Computed values

LaAu11Sn (C2/m) by r2SCAN meta-GGA => total DOS at the Fermi energy calculated with SOC 0.30 per eV per atom